Simulation summary

We ran r2SCAN on cubic TiNiRuGa (F-43m, cubic) and found that its E_hull is 38 meV per atom, its atomisation energy per atom is 5.21 eV/atom, its density of states at the Fermi energy is 0.52 per eV per atom, its unrenormalized Sommerfeld coefficient γ_0 is 4.96 mJ/(mol K²) and its ρ_calc is 8.67 g/cm3.

We ran r2SCAN on monoclinic CrV2Te4 (Cm, monoclinic) and found that its E_hull is 2 meV per atom, its atomisation energy per atom is 3.69 eV/atom, its density of states at the Fermi energy is 0.35 per eV per atom, its unrenormalized Sommerfeld coefficient γ_0 is 5.74 mJ/(mol K²), its ρ_calc is 6.35 g/cm3 and its formation energy with SOC is -0.550 eV/atom.

When tetragonal ScRh8 (I4/mmm, tetragonal) is calculated with r2SCAN, the E_hull is 99 meV per atom, the atomisation energy per atom is 5.51 eV/atom, the density of states at the Fermi energy is 1.26 per eV per atom, the unrenormalized Sommerfeld coefficient γ_0 is 26.64 mJ/(mol K²) and the ρ_calc is 11.24 g/cm3.

When hexagonal Gd3Ag3Ge2Si (P-62m, hexagonal) is calculated with r2SCAN, the E_hull is 0.0 meV per atom, the atomisation energy per atom is 4.32 eV/atom, the density of states at the Fermi energy is 0.08 per eV per atom, the unrenormalized Sommerfeld coefficient γ_0 is 1.71 mJ/(mol K²) and the ρ_calc is 8.58 g/cm3.

When orthorhombic Y3Zn4Sn4 (Immm, orthorhombic) is calculated with r2SCAN, the E_hull is 134 meV per atom, the atomisation energy per atom is 3.28 eV/atom, the density of states at the Fermi energy is 0.29 per eV per atom, the unrenormalized Sommerfeld coefficient γ_0 is 7.4 mJ/(mol K²), the ρ_calc is 6.67 g/cm3 and the formation energy with SOC is -0.436 eV/atom.

We ran r2SCAN+rVV10 on orthorhombic RhBi3 (Pnma, orthorhombic) and found that its E_hull is 41 meV per atom, its atomisation energy per atom is 3.50 eV/atom, its density of states at the Fermi energy is 0.52 per eV per atom, its unrenormalized Sommerfeld coefficient γ_0 is 4.96 mJ/(mol K²), its ρ_calc is 11.24 g/cm3 and its formation energy with SOC is -0.088 eV/atom. Experiment gives it a density of 11.34 g/cm³ (powder, 293 K, annealed at 250 C, immersion in CCl4).

We ran r2SCAN on Y3Ag2Ga9 (Immm) and found that its E_hull is 16 meV per atom, its atomisation energy per atom is 3.61 eV/atom, its density of states at the Fermi energy is 0.41 per eV per atom, its unrenormalized Sommerfeld coefficient γ_0 is 13.6 mJ/(mol K²) and its ρ_calc is 6.97 g/cm3.

When orthorhombic Nb3V3Rh2 (Pmm2, orthorhombic) is calculated with r2SCAN, the E_hull is 69 meV per atom, the atomisation energy per atom is 5.80 eV/atom, the density of states at the Fermi energy is 0.60 per eV per atom, the unrenormalized Sommerfeld coefficient γ_0 is 11.44 mJ/(mol K²) and the ρ_calc is 8.65 g/cm3.

When orthorhombic Mg3Pd3Au2 (Pmmm, orthorhombic) is calculated with r2SCAN, the E_hull is 11 meV per atom, the atomisation energy per atom is 3.65 eV/atom, the density of states at the Fermi energy is 0.22 per eV per atom, the unrenormalized Sommerfeld coefficient γ_0 is 4.08 mJ/(mol K²), the ρ_calc is 10.11 g/cm3 and the formation energy with SOC is -0.622 eV/atom.

When rhombohedral Y5Sc3Sb8 (R-3m, rhombohedral) is calculated with r2SCAN+rVV10, the E_hull is 14 meV per atom, the atomisation energy per atom is 4.83 eV/atom, the density of states at the Fermi energy is 0.12 per eV per atom, the unrenormalized Sommerfeld coefficient γ_0 is 4.5 mJ/(mol K²), the ρ_calc is 5.78 g/cm3 and the formation energy with SOC is -1.289 eV/atom.

We ran r2SCAN on tetragonal Ti4WRu5 (P4/mmm, tetragonal) and found that its E_hull is 63 meV per atom, its atomisation energy per atom is 6.43 eV/atom, its density of states at the Fermi energy is 0.43 per eV per atom, its unrenormalized Sommerfeld coefficient γ_0 is 10.1 mJ/(mol K²), its ρ_calc is 10.12 g/cm3 and its formation energy with SOC is -0.612 eV/atom.

We ran r2SCAN on tetragonal CaAu4Ga2 (I4/mmm, tetragonal) and found that its E_hull is 68 meV per atom, its atomisation energy per atom is 3.50 eV/atom, its density of states at the Fermi energy is 0.30 per eV per atom, its unrenormalized Sommerfeld coefficient γ_0 is 4.97 mJ/(mol K²), its ρ_calc is 12.31 g/cm3 and its formation energy with SOC is -0.441 eV/atom.